{"formula": "SrCO3", "sg": "R32", "xc": "DFT (r2SCAN)", "cell volume V (hexagonal axes) [Å³]": 218.1, "number of formula units Z": 3}
{"formula": "Zn4ScBa", "sg": "Pmmm", "xc": "DFT-PBEsol", "conventional cell volume (6 atoms) [Å³]": 123.9}
{"formula": "3R-AlCuO2", "xc": "DFT-PBEsol", "volume of the conventional unit cell (hexagonal axes) [Å³]": 119.1, "number of atoms in the cell": 12, "volume per atom [Å³]": 9.928}
{"formula": "Fe2CdSrO6", "sg": "P2_1", "xc": "DFT (r2SCAN)", "volume of the conventional unit cell (Z = 2) [Å³]": 217.6}